Zr2CN (space group C2/m) | LDA | conventional cell volume (16 atoms): 193.8 Å³
WSn2 (space group I4/mcm) | OFR2 | unit-cell volume (Z = 4): 245.9 Å³
Sr2MnPoO6 (space group Fm-3m) | r2SCAN+U | unit cell volume: 538.0 Å³ | number of atoms in the cell: 40
CaB2S4 (space group I4/m) | MS2 | unit cell volume: 262.6 Å³ | number of atoms in the cell: 14 | volume per atom: 18.76 Å³
Sr3ZnAs2O9 (space group P-3m1) | r2SCAN | unit-cell volume (Z = 1): 171.9 Å³
CaGa2Sb (space group P4/mmm) | LDA | volume of the unit cell (Z = 1): 85.90 Å³
WHfTiVO8 (space group P2) | SevenNet-l3i5 (machine-learned potential) | unit-cell volume: 155.6 Å³ | number of atoms in the cell: 12
rock-salt indium monotelluride | r2SCANh | unit cell volume: 240.7 Å³ | number of formula units Z: 4
Rh3Sn4 (space group R-3m) | r2SCAN+rVV10 | cell volume (hexagonal axes, Z = 3): 416.7 Å³
Ba2In4Ga3Ge (space group P-4m2) | r2SCAN | volume of the unit cell: 264.9 Å³ | number of formula units Z: 1
CuAu8 (space group I4/mmm) | r2SCAN | cell volume: 304.9 Å³ | number of formula units Z: 2
RbVCl6 (space group R-3) | AM05 | cell volume (hexagonal axes, Z = 3): 714.9 Å³
Zr2GeSiO8 (space group Imm2) | LDA | conventional cell volume: 249.9 Å³ | number of formula units Z: 2 | volume per atom: 10.41 Å³
V2TaC2 (space group C2/c) | OFR2 | conventional cell volume: 221.5 Å³ | number of formula units Z: 4
NbW2Re4 (space group I4mm) | PET-OMat-S (machine-learned potential) | conventional cell volume (14 atoms): 222.2 Å³
Hf2Nb3TiC6 (space group C2/m) | PET-OMat-S (machine-learned potential) | volume of the unit cell (24 atoms): 277.9 Å³
ordered Mo0.5W1.5IrCu (space group C222) | HSE06 | volume of the conventional unit cell (16 atoms): 227.7 Å³
Tl3CdNp2O9 (space group P-3m1) | r2SCAN+U | cell volume: 234.5 Å³ | number of atoms in the cell: 15 | volume per atom: 15.63 Å³
ordered NbW0.5Mo0.5O4 (space group C2/m) | PBE | cell volume (24 atoms): 279.1 Å³ | volume per atom: 11.63 Å³
ScInHfS5 (space group C2/c) | r2SCAN+rVV10 | conventional cell volume (64 atoms): 1462 Å³
Na3SbTe3 (space group R3m) | MACE-MPA-0 (machine-learned potential) (remark: doubtful: it relaxed to a cell whose proportions differ from the given one's by over 8%) | cell volume V (hexagonal axes): 751.2 Å³ | number of atoms in the cell: 21 | volume per atom: 35.77 Å³
InAg3O2 (space group Pmma) | MACE-MPA-0 (machine-learned potential) | cell volume V: 231.2 Å³ | number of atoms in the cell: 12
Hf5CuSn3 (space group P6_3/mcm) | PBEsol | cell volume: 358.8 Å³ | number of atoms in the cell: 18
MnPtS2 (space group C2/m) | PET-OMat-S (machine-learned potential) | unit cell volume: 144.8 Å³ | number of atoms in the cell: 8 | volume per atom: 18.10 Å³